Computed values

Rb2Nb3O5Cl7 (space group C2/c, monoclinic)
functional: r2SCAN meta-GGA
K/G: 2.13
compressional wave velocity: 4.09 km/s
transverse elastic wave velocity vt: 2.20 km/s
average sound speed v_avg: 2.45 km/s
ΘD: 256 K
κph,min: 0.58 W/m-K

ferrielectric CuInP2S6
functional: r2SCAN+rVV10
K/G: 1.65
compressional wave velocity: 4.26 km/s
transverse elastic wave velocity vt: 2.47 km/s
average sound speed v_avg: 2.74 km/s
ΘD: 295 K
κph,min: 0.67 W/m-K

FeRh5Ga4 (space group P4/mmm)
functional: r2SCAN meta-GGA
remark: metallic, and in good metals electrons carry most of the heat
K/G: 2.59
compressional wave velocity: 5.55 km/s
transverse elastic wave velocity vt: 2.80 km/s
average sound speed v_avg: 3.14 km/s
ΘD: 393 K
κph,min: 1.1 W/m-K

Ni2RhZn3 (space group Cmmm, orthorhombic)
functional: r2SCAN meta-GGA
remark: metallic, and in good metals electrons carry most of the heat
K/G: 2.43
compressional wave velocity: 5.40 km/s
transverse elastic wave velocity vt: 2.78 km/s
average sound speed v_avg: 3.11 km/s
ΘD: 403 K
κph,min: 1.2 W/m-K

Ca3Mg7Ag4 (space group C2/m, monoclinic)
functional: r2SCAN meta-GGA
remark: metallic, and in good metals electrons carry most of the heat
K/G: 3.12
compressional wave velocity: 4.11 km/s
transverse elastic wave velocity vt: 1.95 km/s
average sound speed v_avg: 2.19 km/s
ΘD: 227 K
κph,min: 0.54 W/m-K

Y8GeP3S4 (space group R-3m, rhombohedral)
functional: r2SCAN meta-GGA
remark: metallic, and in good metals electrons carry most of the heat
K/G: 1.45
compressional wave velocity: 6.04 km/s
transverse elastic wave velocity vt: 3.62 km/s
average sound speed v_avg: 4.01 km/s
ΘD: 423 K
κph,min: 0.93 W/m-K

La2Rh3PtP4 (space group P-4m2, tetragonal)
functional: r2SCAN meta-GGA
remark: metallic, and in good metals electrons carry most of the heat
K/G: 2.47
compressional wave velocity: 5.28 km/s
transverse elastic wave velocity vt: 2.71 km/s
average sound speed v_avg: 3.03 km/s
ΘD: 350 K
κph,min: 0.89 W/m-K

YOS (space group Cmce)
functional: r2SCAN meta-GGA
K/G: 2.03
compressional wave velocity: 6.30 km/s
transverse elastic wave velocity vt: 3.44 km/s
average sound speed v_avg: 3.83 km/s
ΘD: 447 K
κph,min: 1.1 W/m-K

Ca3UO6 (space group R-3, rhombohedral)
functional: r2SCAN meta-GGA
K/G: 2.39
compressional wave velocity: 5.69 km/s
transverse elastic wave velocity vt: 2.95 km/s
average sound speed v_avg: 3.30 km/s
ΘD: 397 K
κph,min: 1.1 W/m-K

Ca2Mg12Pd7 (space group P-6, hexagonal)
functional: r2SCAN meta-GGA
remark: metallic, and in good metals electrons carry most of the heat
K/G: 2.98
compressional wave velocity: 4.54 km/s
transverse elastic wave velocity vt: 2.19 km/s
average sound speed v_avg: 2.46 km/s
ΘD: 271 K
κph,min: 0.68 W/m-K

Hf2ZnAl3 (space group R-3m, rhombohedral)
functional: r2SCAN meta-GGA
remark: metallic, and in good metals electrons carry most of the heat
K/G: 1.20
compressional wave velocity: 5.70 km/s
transverse elastic wave velocity vt: 3.58 km/s
average sound speed v_avg: 3.94 km/s
ΘD: 459 K
κph,min: 1.1 W/m-K

Ba7Bi3O2 (space group I4/mmm, tetragonal)
functional: r2SCAN+rVV10
remark: metallic, and in good metals electrons carry most of the heat
K/G: 1.98
compressional wave velocity: 3.14 km/s
transverse elastic wave velocity vt: 1.72 km/s
average sound speed v_avg: 1.92 km/s
ΘD: 175 K
κph,min: 0.34 W/m-K